Computed values

According to r2SCAN+rVV10, C₆H₈N₂O₂ [P2₁/c, no. 14] has a field gradient Vzz (O) of 25.2 ×10²¹ V/m², a field gradient's asymmetry (O) of 0.55, a quadrupole coupling size (O) of 15.6 MHz, a highest NQR line (O) of 4.44 MHz, a field gradient Vzz (N) of 3.53 ×10²¹ V/m² and a field gradient's asymmetry (N) of 0.38.
At the r2SCAN+rVV10 level, Pa₃ScNa₄Te₈ [R3̄m, no. 166] shows a field gradient Vzz (Sc) of -0.60 ×10²¹ V/m², a field gradient's asymmetry (Sc) of 0.00, a quadrupole coupling size (Sc) of 3.17 MHz and a highest NQR line (Sc) of 0.680 MHz.
At the r2SCAN+U level, NaV₃P₃O₁₂ [Ima2, no. 46] shows a field gradient Vzz (Na) of -0.52 ×10²¹ V/m², a field gradient's asymmetry (Na) of 0.59, a quadrupole coupling size (Na) of 1.30 MHz and a highest NQR line (Na) of 0.684 MHz.
According to DFT-r2SCAN, PbMgB₂O₆ [R3̄, no. 148] has a field gradient Vzz (Pb) of -5.74 ×10²¹ V/m², a field gradient's asymmetry (Pb) of 0.00, a field gradient Vzz (Mg) of -0.56 ×10²¹ V/m², a field gradient's asymmetry (Mg) of 0.00, a quadrupole coupling size (Mg) of 2.69 MHz and a highest NQR line (Mg) of 0.807 MHz.
At the DFT-r2SCAN level, Al₂MoO₁₀Se₂ [Pnma, no. 62] shows a field gradient Vzz (Al) of 1.01 ×10²¹ V/m², a field gradient's asymmetry (Al) of 0.60, a quadrupole coupling size (Al) of 3.59 MHz, a highest NQR line (Al) of 1.01 MHz, a field gradient Vzz (Mo) of -9.79 ×10²¹ V/m² and a field gradient's asymmetry (Mo) of 0.70.
At the DFT-r2SCAN level, Ca6Al2N [I4/mmm] shows a field gradient Vzz (Al) of -0.47 ×10²¹ V/m², a field gradient's asymmetry (Al) of 0.00, a quadrupole coupling size (Al) of 1.68 MHz, a highest NQR line (Al) of 0.505 MHz, a field gradient Vzz (N) of 0.14 ×10²¹ V/m² and a field gradient's asymmetry (N) of 0.00.
According to DFT-r2SCAN, Ca4MgIn [C2/m] has a field gradient Vzz (Mg) of -0.53 ×10²¹ V/m², a field gradient's asymmetry (Mg) of 1, a quadrupole coupling size (Mg) of 2.57 MHz, a highest NQR line (Mg) of 0.679 MHz, a field gradient Vzz (In) of 5.01 ×10²¹ V/m² and a field gradient's asymmetry (In) of 0.64.
At the DFT-r2SCAN level, Cu₄Rh₂Sr [I4/mmm, no. 139] shows a field gradient Vzz (Sr) of 0.51 ×10²¹ V/m², a field gradient's asymmetry (Sr) of 0.00, a quadrupole coupling size (Sr) of 3.74 MHz, a highest NQR line (Sr) of 0.623 MHz, a field gradient Vzz (Rh) of 4.71 ×10²¹ V/m² and a field gradient's asymmetry (Rh) of 0.00.
At the DFT-r2SCAN level, Au₄PtMn₂ [C2/m, no. 12] shows a field gradient Vzz (Mn) of -1.03 ×10²¹ V/m², a field gradient's asymmetry (Mn) of 0.80, a quadrupole coupling size (Mn) of 8.21 MHz and a highest NQR line (Mn) of 2.25 MHz.
According to r2SCAN+rVV10, ReAg₃Br₆Cl₂ [C2/m, no. 12] has a field gradient Vzz (Re) of 2.92 ×10²¹ V/m², a field gradient's asymmetry (Re) of 0.89, a quadrupole coupling size (Re) of 137 MHz, a highest NQR line (Re) of 36.8 MHz, a field gradient Vzz (Cl) of -13.5 ×10²¹ V/m² and a field gradient's asymmetry (Cl) of 0.58.
At the DFT-r2SCAN level, CoGe [P6/mmm] shows a field gradient Vzz (Co) of -4.07 ×10²¹ V/m², a field gradient's asymmetry (Co) of 0.84, a quadrupole coupling size (Co) of 41.3 MHz and a highest NQR line (Co) of 8.19 MHz.
According to r2SCAN+rVV10, NaTl2SbBr6 [P21/c] has a field gradient Vzz (Na) of 0.23 ×10²¹ V/m², a field gradient's asymmetry (Na) of 0.49, a quadrupole coupling size (Na) of 0.574 MHz, a highest NQR line (Na) of 0.298 MHz, a field gradient Vzz (Tl) of -3.93 ×10²¹ V/m² and a field gradient's asymmetry (Tl) of 0.20.
According to DFT-r2SCAN, Ga₂Pd₃Mg₂ [C2/m, no. 12] has a field gradient Vzz (Mg) of 1.53 ×10²¹ V/m², a field gradient's asymmetry (Mg) of 0.01, a quadrupole coupling size (Mg) of 7.38 MHz, a highest NQR line (Mg) of 2.21 MHz, a field gradient Vzz (Ga) of -8.54 ×10²¹ V/m² and a field gradient's asymmetry (Ga) of 0.02.
At the r2SCAN+rVV10 level, FeCoCs₂Se₄ [Fddd, no. 70] shows a field gradient Vzz (Cs) of 3.85 ×10²¹ V/m², a field gradient's asymmetry (Cs) of 0.77, a quadrupole coupling size (Cs) of 0.319 MHz, a highest NQR line (Cs) of 0.064 MHz, a field gradient Vzz (Co) of 12.3 ×10²¹ V/m² and a field gradient's asymmetry (Co) of 0.77.
According to r2SCAN+rVV10, SnHgAg₂SeS₃ [Cm, no. 8] has a field gradient Vzz (Ag) of -5.42 ×10²¹ V/m², a field gradient's asymmetry (Ag) of 0.96, a field gradient Vzz (Sn) of -0.98 ×10²¹ V/m², a field gradient's asymmetry (Sn) of 0.54, a field gradient Vzz (Se) of -25.9 ×10²¹ V/m² and a field gradient's asymmetry (Se) of 0.86.
At the r2SCAN+U level, InMnMgO₄ [P4₁22, no. 91] shows a field gradient Vzz (Mg) of 1.54 ×10²¹ V/m², a field gradient's asymmetry (Mg) of 0.69, a quadrupole coupling size (Mg) of 7.39 MHz, a highest NQR line (Mg) of 2.06 MHz, a field gradient Vzz (Mn) of -3.86 ×10²¹ V/m² and a field gradient's asymmetry (Mn) of 0.28.
At the DFT-r2SCAN level, AgPtLa [Pmma, no. 51] shows a field gradient Vzz (La) of -4.12 ×10²¹ V/m², a field gradient's asymmetry (La) of 0.90, a quadrupole coupling size (La) of 20.5 MHz, a highest NQR line (La) of 4.02 MHz, a field gradient Vzz (Ag) of 10.5 ×10²¹ V/m² and a field gradient's asymmetry (Ag) of 0.89.
According to DFT-r2SCAN, AuAgBa₄O₆ [Cmcm, no. 63] has a field gradient Vzz (Ag) of -20.0 ×10²¹ V/m² and a field gradient's asymmetry (Ag) of 0.17.
According to DFT-r2SCAN, CoFe₃As₄ [Pm, no. 6] has a field gradient Vzz (Co) of 0.75 ×10²¹ V/m², a field gradient's asymmetry (Co) of 0.64, a quadrupole coupling size (Co) of 7.62 MHz and a highest NQR line (Co) of 1.56 MHz.
According to r2SCAN+U, Ba₂MnP₂O₈ [P2₁/c, no. 14] has a field gradient Vzz (Mn) of 3.36 ×10²¹ V/m², a field gradient's asymmetry (Mn) of 0.66, a quadrupole coupling size (Mn) of 26.8 MHz and a highest NQR line (Mn) of 7.51 MHz.
At the DFT-r2SCAN level, RhPuAsH [P4/nmm, no. 129] shows a field gradient Vzz (H) of -0.13 ×10²¹ V/m², a field gradient's asymmetry (H) of 0.25, a quadrupole coupling size (H) of 0.0088 MHz and a highest NQR line (H) of 0.0071 MHz.
According to r2SCAN+U+rVV10, RbMnInCl4 [P21/m] has a field gradient Vzz (Rb) of -2.75 ×10²¹ V/m², a field gradient's asymmetry (Rb) of 0.36, a quadrupole coupling size (Rb) of 8.88 MHz, a highest NQR line (Rb) of 4.54 MHz, a field gradient Vzz (Mn) of -0.89 ×10²¹ V/m² and a field gradient's asymmetry (Mn) of 0.32.
At the DFT-r2SCAN level, CrLaSe₃ [Pnma, no. 62] shows a field gradient Vzz (La) of -2.16 ×10²¹ V/m², a field gradient's asymmetry (La) of 0.48, a quadrupole coupling size (La) of 10.8 MHz, a highest NQR line (La) of 2.25 MHz, a field gradient Vzz (Cr) of -1.72 ×10²¹ V/m² and a field gradient's asymmetry (Cr) of 0.62.
According to r2SCAN+rVV10, CrAgRbTe₃ [P2₁/m, no. 11] has a field gradient Vzz (Cr) of 0.92 ×10²¹ V/m², a field gradient's asymmetry (Cr) of 0.90, a quadrupole coupling size (Cr) of 3.32 MHz and a highest NQR line (Cr) of 1.88 MHz.